Simulation summary

crystal; method; mean spin splitting at the Fermi level in r2SCAN [meV]
maslovite (BiPtTe); r2SCAN with spin-orbit coupling; 61